DFT results

BaPdZn2 (space group R-3m), +2.4% biaxial strain in the (0001) plane by optB88-vdW -> cell volume per atom 25.0 A^3/atom
Ba2 I2 O1 (space group Ibam) by r²SCAN+rVV10 -> electron effective mass along the c axis 0.42 mₑ, m_e*[010] 0.49 mₑ, electron mass parallel to the a-axis 0.80 mₑ
La2GaAl2Si (space group P-6m2) by DFT-r2SCAN -> interband imaginary permittivity ε″ at 3 eV 14, interband imaginary permittivity ε″ at 5 eV 9.5
cubic Mg₂Ge(110)/cubic Si(110) heterojunction, coincidence cell 4 by r²SCAN+rVV10 with HSE06 band edges -> valence band discontinuity ΔE_v (positive if higher in Mg₂Ge) 0.313 eV, conduction band discontinuity ΔE_c (positive if higher in Mg₂Ge) -0.382 eV